With r2SCAN, we obtain for ZrTaC2 (P4mm) a density ρ of 10.25 g/cm^3, an average nearest-neighbor distance of 2.245 Å, a unit cell dimension a of 3.240 Å, a lattice parameter c of 13.72 Å and a mean bond length between the Zr site and its 6 nearest neighbours of 2.306 Å.

With r2SCAN, we obtain for Ir$_3$SiGe (P2/c, #13) (superlattice, 2/2 stacking) a density ρ of 15.21 g/cm^3, an average nearest-neighbor distance of 2.417 Å, a unit cell dimension a of 5.235 Å, a unit-cell parameter b of 8.086 Å, a lattice parameter c of 6.985 Å and a conventional unit cell angle β of 90.10 deg.